Crystal, Symmetry, Functional, Result
WMo2AlN4, P3m1, PBEsol, unit-cell volume 90.26 Å³; number of formula units Z 1
Hf2Ru, P-3m1, SevenNet-l3i5 (machine-learned potential), volume of the unit cell 112.8 Å³; number of formula units Z 2
CsLaAl4Si4, P-3m1, r²SCAN, cell volume (Z = 1) 243.4 Å³
Ba3SrZn2Bi2Sb2, Pm, r²SCAN, unit cell volume 363.7 Å³; number of formula units Z 1